Simulation summary

Pr$_3$Au$_3$Sb$_4$ (I$\bar{4}$3d)
functional: r2SCAN+rVV10
conduction-band density-of-states effective mass: 0.43 mₑ
N$_c$ at 300 K: 7.2e+18 cm⁻³
CB1–CB2 separation: 0.00 eV
hole effective mass: 1.3 mₑ
m$_h$* (DOS): 6.1 mₑ
hole effective density of states (Nv) at 300 K: 3.7e+20 cm⁻³

phenakite-type LiZnPO$_4$
functional: r2SCAN meta-GGA
conduction-band density-of-states effective mass: 0.53 mₑ
N$_c$ at 300 K: 9.7e+18 cm⁻³
CB1–CB2 separation: 2.10 eV
hole effective mass: 12 mₑ
m$_h$* (DOS): 8.0 mₑ
hole effective density of states (Nv) at 300 K: 5.7e+20 cm⁻³

Gd$_2$MgCrO$_6$ (P$\bar{1}$)
functional: r2SCAN+U
conduction-band density-of-states effective mass: 4.8 mₑ
N$_c$ at 300 K: 2.6e+20 cm⁻³
gap to the next-higher conduction band in the same spin channel: 1.48 eV
hole effective mass: 6.2 mₑ
m$_h$* (DOS): 9.0 mₑ
hole effective density of states (Nv) at 300 K: 6.8e+20 cm⁻³

Li$_3$Mg$_2$OsO$_6$ (C2/m)
functional: r2SCAN meta-GGA
conduction-band density-of-states effective mass: 7.5 mₑ
N$_c$ at 300 K: 5.2e+20 cm⁻³
gap to the next-higher conduction band in the same spin channel: 0.04 eV
hole effective mass: 3.4 mₑ
m$_h$* (DOS): 3.6 mₑ
hole effective density of states (Nv) at 300 K: 1.7e+20 cm⁻³

C$_{19}$H$_{13}$BrO$_2$ (P2$_1$)
functional: r2SCAN+rVV10
conduction-band density-of-states effective mass: 6.0 mₑ
N$_c$ at 300 K: 3.7e+20 cm⁻³
CB1–CB2 separation: 0.00 eV
hole effective mass: 4.4 mₑ
m$_h$* (DOS): 7.9 mₑ
hole effective density of states (Nv) at 300 K: 5.6e+20 cm⁻³

K$_3$TiOF$_5$ (Cm)
functional: r2SCAN meta-GGA
conduction-band density-of-states effective mass: 25 mₑ
N$_c$ at 300 K: 3.2e+21 cm⁻³
CB1–CB2 separation: 0.75 eV
m$_h$* (DOS): 44 mₑ
hole effective density of states (Nv) at 300 K: 7.4e+21 cm⁻³
splitting of the top two valence bands: 0.00 eV

C$_9$H$_{12}$N$_4$O$_4$S (P$\bar{1}$)
functional: r2SCAN+rVV10
conduction-band density-of-states effective mass: 8.3 mₑ
N$_c$ at 300 K: 6e+20 cm⁻³
CB1–CB2 separation: 0.09 eV
hole effective mass: 11 mₑ
m$_h$* (DOS): 12 mₑ
hole effective density of states (Nv) at 300 K: 1e+21 cm⁻³

BaPbBr2F2 (P4mm)
functional: r2SCAN meta-GGA
conduction-band density-of-states effective mass: 0.45 mₑ
N$_c$ at 300 K: 7.5e+18 cm⁻³
CB1–CB2 separation: 1.87 eV
hole effective mass: 3.5 mₑ
m$_h$* (DOS): 8.2 mₑ
hole effective density of states (Nv) at 300 K: 5.9e+20 cm⁻³

Ba$_2$BiNbO$_6$ (R$\bar{3}$)
functional: r2SCAN meta-GGA
conduction-band density-of-states effective mass: 1.4 mₑ
N$_c$ at 300 K: 4.1e+19 cm⁻³
CB1–CB2 separation: 0.28 eV
hole effective mass: 0.43 mₑ
m$_h$* (DOS): 0.73 mₑ
hole effective density of states (Nv) at 300 K: 1.6e+19 cm⁻³

Rb$_2$NpO$_2$Br$_4$ (C2/m)
functional: r2SCAN+rVV10
conduction-band density-of-states effective mass: 22 mₑ
N$_c$ at 300 K: 2.6e+21 cm⁻³
gap to the next-higher conduction band in the same spin channel: 0.00 eV
m$_h$* (DOS): 27 mₑ
hole effective density of states (Nv) at 300 K: 3.5e+21 cm⁻³
energy offset ΔE to the next same-spin valence band: 0.35 eV

TmRuF$_7$ (P2$_1$/m)
functional: r2SCAN meta-GGA
conduction-band density-of-states effective mass: 22 mₑ
N$_c$ at 300 K: 2.5e+21 cm⁻³
gap to the next-higher conduction band in the same spin channel: 0.00 eV
hole effective mass: 6.8 mₑ
m$_h$* (DOS): 8.1 mₑ
hole effective density of states (Nv) at 300 K: 5.8e+20 cm⁻³

kieserite-type MnSeO$_4$·H$_2$O
functional: r2SCAN+U
conduction-band density-of-states effective mass: 0.54 mₑ
N$_c$ at 300 K: 1e+19 cm⁻³
gap to the next-higher conduction band in the same spin channel: 1.30 eV
hole effective mass: 7.1 mₑ
m$_h$* (DOS): 5.4 mₑ
hole effective density of states (Nv) at 300 K: 3.1e+20 cm⁻³

C$_{22}$H$_{28}$MgN$_2$O$_{10}$ (P$\bar{1}$)
functional: r2SCAN+rVV10
conduction-band density-of-states effective mass: 11 mₑ
N$_c$ at 300 K: 9.1e+20 cm⁻³
CB1–CB2 separation: 0.23 eV
hole effective mass: 4.8 mₑ
m$_h$* (DOS): 5.9 mₑ
hole effective density of states (Nv) at 300 K: 3.6e+20 cm⁻³

K$_3$NpO$_2$F$_5$ (I4$_1$/a)
functional: r2SCAN meta-GGA
conduction-band density-of-states effective mass: 33 mₑ
N$_c$ at 300 K: 4.8e+21 cm⁻³
gap to the next-higher conduction band in the same spin channel: 0.00 eV
energy separation to the opposite-spin conduction band minimum: 0.18 eV
m$_h$* (DOS): 34 mₑ
hole effective density of states (Nv) at 300 K: 5e+21 cm⁻³

Pb$_6$Sb$_2$O$_{13}$ (Imm2)
functional: r2SCAN meta-GGA
conduction-band density-of-states effective mass: 0.39 mₑ
N$_c$ at 300 K: 6.1e+18 cm⁻³
CB1–CB2 separation: 0.77 eV
hole effective mass: 4.1 mₑ
m$_h$* (DOS): 9.3 mₑ
hole effective density of states (Nv) at 300 K: 7.1e+20 cm⁻³

CuCd2(PO4)2 (P-1)
functional: r2SCAN meta-GGA
conduction-band density-of-states effective mass: 25 mₑ
N$_c$ at 300 K: 3.1e+21 cm⁻³
gap to the next-higher conduction band in the same spin channel: 1.15 eV
hole effective mass: 4.4 mₑ
m$_h$* (DOS): 6.1 mₑ
hole effective density of states (Nv) at 300 K: 3.8e+20 cm⁻³

Rb$_3$NpSb$_3$Se$_8$ (R$\bar{3}$m)
functional: r2SCAN+rVV10
conduction-band density-of-states effective mass: 4.6 mₑ
N$_c$ at 300 K: 2.5e+20 cm⁻³
gap to the next-higher conduction band in the same spin channel: 0.00 eV
hole effective mass: 0.84 mₑ
m$_h$* (DOS): 0.97 mₑ
hole effective density of states (Nv) at 300 K: 2.4e+19 cm⁻³

ordered Sr$_{0.5}$Ca$_{0.5}$CO$_3$ (Pmc2$_1$)
functional: r2SCAN meta-GGA
conduction-band density-of-states effective mass: 1.3 mₑ
N$_c$ at 300 K: 3.7e+19 cm⁻³
CB1–CB2 separation: 0.08 eV
hole effective mass: 4.5 mₑ
m$_h$* (DOS): 8.1 mₑ
hole effective density of states (Nv) at 300 K: 5.8e+20 cm⁻³

ordered KCd$_{0.5}$Zn$_{0.5}$F$_3$ (Fm$\bar{3}$m)
functional: r2SCAN meta-GGA
conduction-band density-of-states effective mass: 0.47 mₑ
N$_c$ at 300 K: 8.2e+18 cm⁻³
CB1–CB2 separation: 4.48 eV
hole effective mass: 1.2 mₑ
m$_h$* (DOS): 7.8 mₑ
hole effective density of states (Nv) at 300 K: 5.4e+20 cm⁻³

Pb$_2$VO(SeO$_3$)$_3$ (P2$_1$/c)
functional: r2SCAN+U
conduction-band density-of-states effective mass: 6.7 mₑ
N$_c$ at 300 K: 4.3e+20 cm⁻³
gap to the next-higher conduction band in the same spin channel: 0.00 eV
energy separation to the opposite-spin conduction band minimum: 0.67 eV
hole effective mass: 7.0 mₑ
m$_h$* (DOS): 3.8 mₑ

Ba7Nb(BO3)6 (R-3)
functional: r2SCAN meta-GGA
conduction-band density-of-states effective mass: 17 mₑ
N$_c$ at 300 K: 1.8e+21 cm⁻³
gap to the next-higher conduction band in the same spin channel: 0.00 eV
energy separation to the opposite-spin conduction band minimum: 0.39 eV
m$_h$* (DOS): 15 mₑ
hole effective density of states (Nv) at 300 K: 1.4e+21 cm⁻³

InCrTeO6 (P-31c)
functional: r2SCAN+U
conduction-band density-of-states effective mass: 0.36 mₑ
N$_c$ at 300 K: 5.5e+18 cm⁻³
gap to the next-higher conduction band in the same spin channel: 1.42 eV
hole effective mass: 3.7 mₑ
m$_h$* (DOS): 5.0 mₑ
hole effective density of states (Nv) at 300 K: 2.8e+20 cm⁻³

Cs4CdCl6 (R-3c)
functional: r2SCAN+rVV10
conduction-band density-of-states effective mass: 0.51 mₑ
N$_c$ at 300 K: 9.1e+18 cm⁻³
CB1–CB2 separation: 0.72 eV
hole effective mass: 12 mₑ
m$_h$* (DOS): 22 mₑ
hole effective density of states (Nv) at 300 K: 2.5e+21 cm⁻³

KNbS$_3$ (P2$_1$/m)
functional: r2SCAN+rVV10
conduction-band density-of-states effective mass: 1.5 mₑ
N$_c$ at 300 K: 4.5e+19 cm⁻³
CB1–CB2 separation: 1.11 eV
hole effective mass: 0.82 mₑ
m$_h$* (DOS): 1.7 mₑ
hole effective density of states (Nv) at 300 K: 5.3e+19 cm⁻³

RbHoCdBr6 (P-31c)
functional: r2SCAN+rVV10
conduction-band density-of-states effective mass: 0.95 mₑ
N$_c$ at 300 K: 2.3e+19 cm⁻³
CB1–CB2 separation: 0.00 eV
hole effective mass: 6.6 mₑ
m$_h$* (DOS): 9.1 mₑ
hole effective density of states (Nv) at 300 K: 6.9e+20 cm⁻³

Tl$_3$Dy$_3$HfS$_8$ (R$\bar{3}$m)
functional: r2SCAN+rVV10
conduction-band density-of-states effective mass: 0.81 mₑ
N$_c$ at 300 K: 1.8e+19 cm⁻³
CB1–CB2 separation: 0.38 eV
hole effective mass: 0.40 mₑ
m$_h$* (DOS): 0.49 mₑ
hole effective density of states (Nv) at 300 K: 8.6e+18 cm⁻³

AgCrTiS$_4$ (P2/m)
functional: r2SCAN meta-GGA
conduction-band density-of-states effective mass: 1.2 mₑ
N$_c$ at 300 K: 3.4e+19 cm⁻³
gap to the next-higher conduction band in the same spin channel: 0.04 eV
hole effective mass: 0.35 mₑ
m$_h$* (DOS): 0.42 mₑ
hole effective density of states (Nv) at 300 K: 6.8e+18 cm⁻³

Na2Dy2B2TeO10 (P21/c)
functional: r2SCAN meta-GGA
conduction-band density-of-states effective mass: 0.70 mₑ
N$_c$ at 300 K: 1.5e+19 cm⁻³
CB1–CB2 separation: 0.60 eV
hole effective mass: 16 mₑ
m$_h$* (DOS): 19 mₑ
hole effective density of states (Nv) at 300 K: 2e+21 cm⁻³

RbK2TaSe4 (I-42m)
functional: r2SCAN+rVV10
conduction-band density-of-states effective mass: 1.2 mₑ
N$_c$ at 300 K: 3.2e+19 cm⁻³
CB1–CB2 separation: 0.01 eV
hole effective mass: 1.3 mₑ
m$_h$* (DOS): 1.3 mₑ
hole effective density of states (Nv) at 300 K: 3.7e+19 cm⁻³

Ba$_2$CeCdS$_5$ (Cmc2$_1$)
functional: r2SCAN+rVV10
conduction-band density-of-states effective mass: 34 mₑ
N$_c$ at 300 K: 5e+21 cm⁻³
CB1–CB2 separation: 0.00 eV
hole effective mass: 2.2 mₑ
m$_h$* (DOS): 3.1 mₑ
hole effective density of states (Nv) at 300 K: 1.3e+20 cm⁻³

MnNbO$_4$ (P2/c)
functional: r2SCAN+U
conduction-band density-of-states effective mass: 1.5 mₑ
N$_c$ at 300 K: 4.4e+19 cm⁻³
gap to the next-higher conduction band in the same spin channel: 0.23 eV
hole effective mass: 1.1 mₑ
m$_h$* (DOS): 1.5 mₑ
hole effective density of states (Nv) at 300 K: 4.4e+19 cm⁻³

RbCaScF$_6$ (Imma)
functional: r2SCAN meta-GGA
conduction-band density-of-states effective mass: 0.65 mₑ
N$_c$ at 300 K: 1.3e+19 cm⁻³
CB1–CB2 separation: 0.28 eV
hole effective mass: 9.1 mₑ
m$_h$* (DOS): 16 mₑ
hole effective density of states (Nv) at 300 K: 1.6e+21 cm⁻³